ZrNb3Ga2C2 (P3m1) by r2SCAN meta-GGA => elastic stiffness C11 313 GPa, elastic stiffness C12 98.6 GPa, elastic stiffness C13 120 GPa, elastic stiffness C33 279 GPa, elastic stiffness C44 125 GPa, elastic stiffness C14 -1.0 GPa
Al1 Y1 Zn1 (P6_3/mmc) by HSE06 hybrid DFT (remark: doubtful: it includes the strain energy of another functional's geometry) => formation energy -0.52 eV per atom
Pb3 Se6 Sn1 Sr2 (C2/m), 119Sn nuclear gamma resonance (NGR) spectrum by r2SCAN+rVV10 => chemical isomer shift of tin relative to SnO2 or CaSnO3 3.80 mm/s, nuclear quadrupole splitting of Sn 0.07 mm/s, zz component of the Sn electric-field-gradient tensor in its principal axis system -0.80 ×10²¹ V/m², tin electric field gradient (EFG) asymmetry parameter 0.62
Ti3Ni5P4 (Pm) by HSE06 hybrid DFT => calculated bandgap energy 0.00 eV
Ga1 In1 O4 Zn1 (Cmcm) by r2SCAN meta-GGA => highest polar longitudinal optical phonon frequency 746 1/cm
B1 C5 Na1 (P-6m2) by G0W0 from r2SCAN, with spin-orbit coupling where it matters, at 300 K => DOS mass of electrons m_de from G0W0 quasiparticle bands 0.44 m0
kermesite (Sb2OS2) (P-1), Sn substitutional on Sb, Wyckoff 2i, at 0.33 0.85 0.59 in direct coordinates by DD-RSH-CAM (remark: further charges may be stable) => (+/−) level relative to the valence band maximum 0.83 eV, (+/−) level's depth below the conduction band minimum 1.34 eV
BaGa2As2 (R-3m) by MGGAC => calculated bandgap energy 0.31 eV